Calculated properties

* C$_{10}$H$_{10}$ClCrNO$_3$ [P$\bar{1}$, #2]: r²SCAN+rVV10 elastic modulus c$_{11}$ 17.1 GPa, elastic modulus c$_{12}$ 10.5 GPa, elastic modulus c$_{13}$ 14.6 GPa, elastic modulus c$_{22}$ 16.2 GPa, elastic modulus c$_{23}$ 8.8 GPa, elastic modulus c$_{33}$ 24.4 GPa
* V$_2$AuAl [I4/mmm, #139]: r2SCAN meta-GGA V/N 14.9 Å^3/atom
* TlS2Cl4 [P1]: r²SCAN+rVV10 E above hull 52 meV atom⁻¹, crystal binding energy relative to isolated atoms 2.53 eV/atom, crystallographic density D$_x$ 3.34 g cm⁻³, formation energy with SOC -0.544 eV/atom
* AlGaGe$_2$S$_6$ [P312, #149]: DFT-LDA (remark: doubtful: it includes the strain energy of another functional's geometry) mixing enthalpy with respect to P$\bar{3}$1m AlGeS$_3$ and P$\bar{3}$1m GaGeS$_3$ 0.292 meV atom⁻¹
* ZrNiSi$_2$ [P4mm, #99]: HSE06 hybrid DFT formation enthalpy -0.56 eV/atom
* Cu$_2$InGa$_4$ [C2/m, #12], +3% biaxial strain in the (100) plane, other dimensions held: DFT (PBEsol) near-Fermi-level density of states (DOS, window half-width ≈ 0.2 eV) 0.368 states/eV per atom, average of the two in-plane principal stresses (tension taken as positive) 3.932 GPa
* HfTiO$_4$ [P$\bar{1}$, #2], substitutional F impurity at the O site, site 2i at 0.22 0.08 0.88, in the growth that favours it most: r²SCAN with HSE06 band edges defect formation energy at the valence band maximum (q = +1) -3.55 eV, defect formation energy at the valence band maximum (q = 0) 0.36 eV
* LaGeSi [I$\bar{4}$m2, #119]: r2SCAN meta-GGA Im ε$_{inter}$ at ħω = 3 eV 13, Im ε$_{inter}$ at ħω = 5 eV 10
* Ho$_3$IrB$_7$ [Cmcm, #63]: r2SCAN meta-GGA (remark: 4f moments left out) total magnetic moment per atom 0.00 μB per atom
* B2 PdIn, (221) surface: r2SCAN meta-GGA electron work function 4.40 eV
* Sc4MgPd5 [P4/mmm]: r2SCAN meta-GGA average QTAIM charge of Sc 1.60 e, average QTAIM charge of Mg 1.57 e, average QTAIM charge of Pd -1.60 e
* monolayer PtTe2 on Cu(110): r²SCAN+rVV10 with HSE06 band edges (remark: this method failed a lab check: a barrier's change between two contacts, against spectra) Schottky barrier height for electrons 0.70 eV, Schottky barrier height for holes -0.049 eV